Calculated properties

At the r2SCAN+rVV10 level, Br2Cl2K2Pd in No. 25 shows a unit cell volume of 211.8 Å³ and a number of formula units Z of 1.

At the MACE-MPA-0 (machine-learned potential) level, copper(I) sulfide in No. 224 shows a unit cell volume (Z = 2) of 122.1 Å³.

According to DFT-PBEsol, Ba2CrMnO6 in No. 123 (remark: not the ground state) has a unit cell volume of 117.2 Å³ and a number of formula units Z of 1.

According to N12, BaF6Fr2Pb in No. 146 has a unit cell volume (hexagonal axes) of 713.6 Å³ and a number of formula units Z of 3.

According to DFT-PBE, B2Co8La3Si4 in No. 69 has a unit cell volume of 960.2 Å³ and a number of atoms in the cell of 68.

At the DFT-HSE06 level, AlF6MgRb in No. 99 shows a unit cell volume (9 atoms) of 127.4 Å³ and a volume per atom of 14.15 Å³.

According to AM05, Ir2Ni in No. 71 has a unit cell volume of 76.99 Å³ and a number of atoms in the cell of 6.

At the PET-OMat-S (machine-learned potential) level, InAl5B2N8 in P3m1 shows a unit cell volume of 161.9 Å³ and a number of formula units Z of 1.

At the DFT-HSE06 level, F4NiSr in No. 36 (remark: not the ground state) shows a unit cell volume (Z = 4) of 328.3 Å³.

At the mBEEF level, beta-diniobium carbide in No. 162 shows a unit cell volume of 123.9 Å³ and a number of formula units Z of 3.

According to DFT-r2SCAN, NaHgF3 in R3c has a unit cell volume (hexagonal axes) of 441.0 Å³, a number of atoms in the cell of 30 and a volume per atom of 14.70 Å³.

According to DFT-r2SCAN, Al4CaPo8Sr in No. 89 has a unit cell volume of 497.7 Å³ and a number of atoms in the cell of 14.

At the DFT-HSE06 level, barium monogermanide in No. 2 shows a unit cell volume (Z = 4) of 250.0 Å³.

According to DFT-PBEsol, AlCa2Ga3La2Si4 in No. 8 has a unit cell volume (24 atoms) of 514.9 Å³ and a volume per atom of 21.45 Å³.

According to DFT-HSE06, NiSi2Zr in No. 99 has a unit cell volume of 59.89 Å³ and a number of formula units Z of 1.

At the DFT-r2SCAN level, GaPt3Si4 in No. 194 shows a unit cell volume of 258.6 Å³ and a number of atoms in the cell of 16.

According to DFT-r2SCAN, Ca2CuIrO6 in No. 2 has a unit cell volume of 116.2 Å³, a number of atoms in the cell of 10 and a volume per atom of 11.62 Å³.

According to PET-OMat-S (machine-learned potential), AlPtTh in No. 189 has a unit cell volume (Z = 3) of 194.5 Å³.

According to DFT-PBEsol, CaCl6CsSb in No. 149 has a unit cell volume (Z = 1) of 322.0 Å³.

According to DFT-PBEsol, Ge2TiZr2 in No. 127 has a unit cell volume of 179.6 Å³ and a number of atoms in the cell of 10.

According to HSEsol, AlCd2LiS4 in No. 111 has a unit cell volume (Z = 1) of 174.2 Å³.

According to DFT-r2SCAN, MnFePtNi5 in Amm2 has a unit cell volume (16 atoms) of 187.9 Å³ and a volume per atom of 11.74 Å³.

According to WC, Cd4Zn3S5Te2 in R3m has a unit cell volume (hexagonal axes, 42 atoms) of 1024 Å³.

At the DFT-PBEsol level, 3C-SiC in F-43m shows a unit cell volume (8 atoms) of 83.14 Å³.

According to EAM (force field), Al2Pd5 in No. 15 has a unit cell volume of 430.2 Å³ and a number of formula units Z of 4.

At the DFT-PBEsol level, HfMoNb in No. 129 shows a unit cell volume of 107.0 Å³ and a number of atoms in the cell of 6.

According to PET-MAD-S 1.6+D3(BJ) (machine-learned potential), AtBr3 in Cmc21 (remark: doubtful: it relaxed to a cell whose proportions differ from the given one's by over 8%) has a unit cell volume (16 atoms) of 577.5 Å³.

According to SevenNet-0 (machine-learned potential), Mg2ZrTiO6 in P4/mmm has a unit cell volume of 127.0 Å³ and a number of formula units Z of 1.

According to PET-OMat-S+D3(BJ) (machine-learned potential), Ag4Al3GaSe4Te4 in C2 has a unit cell volume of 868.4 Å³, a number of atoms in the cell of 32 and a volume per atom of 27.14 Å³.

At the r2SCAN+rVV10 level, AlFe3Pt2 in No. 65 shows a unit cell volume (Z = 2) of 160.9 Å³ and a volume per atom of 13.41 Å³.

At the DFT-r2SCAN level, CaH5La in No. 123 shows a unit cell volume of 81.83 Å³ and a number of atoms in the cell of 7.

According to PET-OMAD-S (machine-learned potential), cubic Laves phase LaNi2 has a unit cell volume of 378.6 Å³, a number of formula units Z of 8 and a volume per atom of 15.77 Å³.